Simulation summary

Compound; Symmetry; Case; Functional; Ru Mössbauer shift δ (w.r.t. Ru metal) [mm/s]; Ru quadrupole interaction eQV_zz [mm/s]; Principal component of the electric field gradient at the ruthenium site [×10²¹ V/m²]; Quadrupole asymmetry parameter for ruthenium
La5Ru2In; I4/mcm; 99Ru Mössbauer spectrum; DFT-r2SCAN; 0.21; -0.17; -2.18; 0.89
V4W3Ru; Pmmm; 99Ru Mössbauer spectroscopy; DFT-r2SCAN; 0.11; 0.51; 6.55; 0.21
VRu2Zn; Cmcm; 99Ru Mössbauer spectroscopy; DFT-r2SCAN; -0.22; 0.25; 3.27; 0.65
V3MnRu2; P4/mmm; 99Ru Mössbauer spectroscopy; DFT-r2SCAN; 0.08; 0.03; 0.36; 0.00